According to DFT-r2SCAN, La2Y3Ge4 [P21/c] has an energy above the ground-state hull of 0.0 meV/atom, a cohesive energy (E_coh) of 4.98 eV/atom, an electronic DOS g(EF) of 0.47 per eV per atom, a bare electronic specific heat coefficient γ of 10.08 mJ/(mol K²) and a crystallographic density Dx of 5.94 g/cc.
According to r2SCAN+rVV10, trigonal Sn2Cu2Ca3P4 [P-3m1] has an energy above the ground-state hull of 10 meV/atom, a cohesive energy (E_coh) of 4.09 eV/atom, an electronic DOS g(EF) of 0.04 per eV per atom, a bare electronic specific heat coefficient γ of 1.1 mJ/(mol K²), a crystallographic density Dx of 4.25 g/cc and a ΔHf (incl. SOC) of -0.810 eV/atom.
At the DFT-r2SCAN level, triclinic Cu4Pd7Mg [P-1] shows an energy above the ground-state hull of 39 meV/atom, a cohesive energy (E_coh) of 4.04 eV/atom, an electronic DOS g(EF) of 0.37 per eV per atom, a bare electronic specific heat coefficient γ of 10.6 mJ/(mol K²) and a crystallographic density Dx of 10.14 g/cc.
At the DFT-r2SCAN level, Co6Zn2CN [P4/mmm] shows an energy above the ground-state hull of 78 meV/atom, a cohesive energy (E_coh) of 4.34 eV/atom, an electronic DOS g(EF) of 0.51 per eV per atom, a bare electronic specific heat coefficient γ of 12.1 mJ/(mol K²) and a crystallographic density Dx of 8.22 g/cc.
According to r2SCAN+rVV10, tetragonal Bi2InLa [P4/mmm] has an energy above the ground-state hull of 30 meV/atom, a cohesive energy (E_coh) of 3.63 eV/atom, an electronic DOS g(EF) of 0.53 per eV per atom, a bare electronic specific heat coefficient γ of 5.00 mJ/(mol K²), a crystallographic density Dx of 9.43 g/cc and a ΔHf (incl. SOC) of -0.650 eV/atom.
At the DFT-r2SCAN level, ScTi2In [Ama2] shows an energy above the ground-state hull of 33 meV/atom, a cohesive energy (E_coh) of 4.19 eV/atom, an electronic DOS g(EF) of 0.44 per eV per atom, a bare electronic specific heat coefficient γ of 4.12 mJ/(mol K²) and a crystallographic density Dx of 5.27 g/cc.
At the DFT-r2SCAN level, tetragonal NiCaSiN [P4/nmm] shows an energy above the ground-state hull of 4 meV/atom, a cohesive energy (E_coh) of 5.06 eV/atom, an electronic DOS g(EF) of 0.23 per eV per atom, a bare electronic specific heat coefficient γ of 2.12 mJ/(mol K²) and a crystallographic density Dx of 4.20 g/cc.
At the DFT-r2SCAN level, hexagonal InIr2Mg4Si [P-6m2] shows an energy above the ground-state hull of 98 meV/atom, a cohesive energy (E_coh) of 3.93 eV/atom, an electronic DOS g(EF) of 0.59 per eV per atom, a bare electronic specific heat coefficient γ of 11.20 mJ/(mol K²), a crystallographic density Dx of 7.20 g/cc and a ΔHf (incl. SOC) of -0.406 eV/atom.
According to r2SCAN+U, Ba3Fe2O7 [I4/mmm] has an energy above the ground-state hull of 19 meV/atom, an electronic DOS g(EF) of 0.18 per eV per atom, a bare electronic specific heat coefficient γ of 5.0 mJ/(mol K²) and a crystallographic density Dx of 6.31 g/cc.
According to DFT-r2SCAN, orthorhombic Ga3NiSr2 [Pmm2] has an energy above the ground-state hull of 92 meV/atom, a cohesive energy (E_coh) of 3.22 eV/atom, an electronic DOS g(EF) of 0.71 per eV per atom, a bare electronic specific heat coefficient γ of 10.02 mJ/(mol K²) and a crystallographic density Dx of 5.04 g/cc.
At the DFT-r2SCAN level, TmAgPb [P-62m] (remark: 4f levels left out) shows an energy above the ground-state hull of 22 meV/atom, an electronic DOS g(EF) of 0.12 per eV per atom, a bare electronic specific heat coefficient γ of 0.87 mJ/(mol K²), a crystallographic density Dx of 11.25 g/cc and a ΔHf (incl. SOC) of -0.446 eV/atom.
At the DFT-r2SCAN level, monoclinic CoNbTi4 [C2/m] shows an energy above the ground-state hull of 92 meV/atom, a cohesive energy (E_coh) of 5.03 eV/atom, an electronic DOS g(EF) of 1.09 per eV per atom, a bare electronic specific heat coefficient γ of 15.42 mJ/(mol K²) and a crystallographic density Dx of 5.95 g/cc.
According to DFT-r2SCAN, orthorhombic In3Zn3Hf2 [Pmmm] has an energy above the ground-state hull of 11 meV/atom, a cohesive energy (E_coh) of 3.27 eV/atom, an electronic DOS g(EF) of 0.26 per eV per atom, a bare electronic specific heat coefficient γ of 4.96 mJ/(mol K²), a crystallographic density Dx of 9.96 g/cc and a ΔHf (incl. SOC) of -0.233 eV/atom.
According to DFT-r2SCAN, rhombohedral Pt6Y2P [R-3m] has an energy above the ground-state hull of 0.0 meV/atom, a cohesive energy (E_coh) of 6.18 eV/atom, an electronic DOS g(EF) of 0.28 per eV per atom, a bare electronic specific heat coefficient γ of 5.94 mJ/(mol K²), a crystallographic density Dx of 14.61 g/cc and a ΔHf (incl. SOC) of -1.066 eV/atom.
According to DFT-r2SCAN, monoclinic Co3SrP2 [C2/m] has an energy above the ground-state hull of 127 meV/atom, a cohesive energy (E_coh) of 4.37 eV/atom, an electronic DOS g(EF) of 0.37 per eV per atom, a bare electronic specific heat coefficient γ of 5.22 mJ/(mol K²) and a crystallographic density Dx of 6.16 g/cc.
At the r2SCAN+rVV10 level, rhombohedral SnPu3Cs3S8 [R-3m] shows an energy above the ground-state hull of 46 meV/atom, a cohesive energy (E_coh) of 4.43 eV/atom, an electronic DOS g(EF) of 0.51 per eV per atom, a bare electronic specific heat coefficient γ of 18.0 mJ/(mol K²), a crystallographic density Dx of 5.38 g/cc and a ΔHf (incl. SOC) of -1.651 eV/atom.
At the DFT-r2SCAN level, monoclinic RuMgCa2O6 [P2_1/c] shows an energy above the ground-state hull of 0.0 meV/atom, a cohesive energy (E_coh) of 5.30 eV/atom, an electronic DOS g(EF) of 0.41 per eV per atom, a bare electronic specific heat coefficient γ of 9.7 mJ/(mol K²) and a crystallographic density Dx of 4.42 g/cc.
According to DFT-r2SCAN, tetragonal NiCoNb4 [P4/mcc] has an energy above the ground-state hull of 0.0 meV/atom, a cohesive energy (E_coh) of 5.98 eV/atom, an electronic DOS g(EF) of 1.03 per eV per atom, a bare electronic specific heat coefficient γ of 14.64 mJ/(mol K²) and a crystallographic density Dx of 8.73 g/cc.
According to DFT-r2SCAN, tetragonal RhNi9Fe2 [P4/mmm] has an energy above the ground-state hull of 18 meV/atom, a cohesive energy (E_coh) of 4.79 eV/atom, an electronic DOS g(EF) of 0.89 per eV per atom, a bare electronic specific heat coefficient γ of 25.1 mJ/(mol K²) and a crystallographic density Dx of 9.27 g/cc.
At the DFT-r2SCAN level, ZrTi2Ni2Pd2As4 [Pm] shows an energy above the ground-state hull of 20 meV/atom, a cohesive energy (E_coh) of 4.80 eV/atom, an electronic DOS g(EF) of 0.17 per eV per atom, a bare electronic specific heat coefficient γ of 4.3 mJ/(mol K²) and a crystallographic density Dx of 7.65 g/cc.
At the r2SCAN+rVV10 level, hexagonal Fe3GeTe2 [P6_3/mmc] shows an energy above the ground-state hull of 18 meV/atom, a cohesive energy (E_coh) of 4.05 eV/atom, an electronic DOS g(EF) of 0.38 per eV per atom, a bare electronic specific heat coefficient γ of 5.34 mJ/(mol K²), a crystallographic density Dx of 7.05 g/cc and a ΔHf (incl. SOC) of -0.075 eV/atom. Measurements on it find a density of 7.3 g/cm³ (hexagonal, calculated from X-ray cell).
According to DFT-r2SCAN, tetragonal Ga2Cu2PdNiTi2 [P-4m2] has an energy above the ground-state hull of 16 meV/atom, a cohesive energy (E_coh) of 4.40 eV/atom, an electronic DOS g(EF) of 0.40 per eV per atom, a bare electronic specific heat coefficient γ of 7.52 mJ/(mol K²) and a crystallographic density Dx of 8.13 g/cc.
At the DFT-r2SCAN level, orthorhombic Zn6Rh5Mn [Immm] shows an energy above the ground-state hull of 0.0 meV/atom, a cohesive energy (E_coh) of 3.73 eV/atom, an electronic DOS g(EF) of 0.28 per eV per atom, a bare electronic specific heat coefficient γ of 8.0 mJ/(mol K²) and a crystallographic density Dx of 9.89 g/cc.
According to DFT-r2SCAN, monoclinic Mo3NbTa [C2/m] has an energy above the ground-state hull of 59 meV/atom, a cohesive energy (E_coh) of 6.36 eV/atom, an electronic DOS g(EF) of 0.50 per eV per atom, a bare electronic specific heat coefficient γ of 5.85 mJ/(mol K²), a crystallographic density Dx of 11.35 g/cc and a ΔHf (incl. SOC) of -0.108 eV/atom.
At the r2SCAN+rVV10 level, monoclinic La4As2PTe [P2/m] shows an energy above the ground-state hull of 26 meV/atom, a cohesive energy (E_coh) of 5.49 eV/atom, an electronic DOS g(EF) of 0.27 per eV per atom, a bare electronic specific heat coefficient γ of 5.04 mJ/(mol K²), a crystallographic density Dx of 5.98 g/cc and a ΔHf (incl. SOC) of -1.859 eV/atom.
According to DFT-r2SCAN, cubic NiCo7Si16 [Fm-3m] has an energy above the ground-state hull of 0.0 meV/atom, a cohesive energy (E_coh) of 5.10 eV/atom, an electronic DOS g(EF) of 0.31 per eV per atom, a bare electronic specific heat coefficient γ of 17.5 mJ/(mol K²) and a crystallographic density Dx of 5.08 g/cc.
At the r2SCAN+rVV10 level, BaSrAu2Bi2 [P-3m1] shows an energy above the ground-state hull of 0.0 meV/atom, a cohesive energy (E_coh) of 3.69 eV/atom, an electronic DOS g(EF) of 0.04 per eV per atom, a bare electronic specific heat coefficient γ of 0.54 mJ/(mol K²), a crystallographic density Dx of 9.36 g/cc and a ΔHf (incl. SOC) of -0.858 eV/atom.
According to DFT-r2SCAN, hexagonal Ga3CoMg2 [P6_3/mmc] has an energy above the ground-state hull of 40 meV/atom, a cohesive energy (E_coh) of 2.94 eV/atom, an electronic DOS g(EF) of 0.42 per eV per atom, a bare electronic specific heat coefficient γ of 5.94 mJ/(mol K²) and a crystallographic density Dx of 5.59 g/cc.
At the DFT-r2SCAN level, cubic RhTi3N [Pm-3m] shows an energy above the ground-state hull of 79 meV/atom, a cohesive energy (E_coh) of 5.98 eV/atom, an electronic DOS g(EF) of 0.66 per eV per atom, a bare electronic specific heat coefficient γ of 7.75 mJ/(mol K²) and a crystallographic density Dx of 6.41 g/cc.
At the DFT-r2SCAN level, tetragonal IrMnTi4 [P4/mmm] shows an energy above the ground-state hull of 69 meV/atom, a cohesive energy (E_coh) of 5.23 eV/atom, an electronic DOS g(EF) of 0.96 per eV per atom, a bare electronic specific heat coefficient γ of 13.56 mJ/(mol K²), a crystallographic density Dx of 8.07 g/cc and a ΔHf (incl. SOC) of -0.383 eV/atom.
At the DFT-r2SCAN level, orthorhombic NiHo2Ge6 [Amm2] shows an energy above the ground-state hull of 20 meV/atom, an electronic DOS g(EF) of 0.21 per eV per atom, a bare electronic specific heat coefficient γ of 4.50 mJ/(mol K²) and a crystallographic density Dx of 8.08 g/cc.
According to DFT-r2SCAN, orthorhombic In3AgPt2Y2La [Amm2] has an energy above the ground-state hull of 17 meV/atom, a cohesive energy (E_coh) of 4.65 eV/atom, an electronic DOS g(EF) of 0.48 per eV per atom, a bare electronic specific heat coefficient γ of 10.08 mJ/(mol K²), a crystallographic density Dx of 9.34 g/cc and a ΔHf (incl. SOC) of -0.911 eV/atom.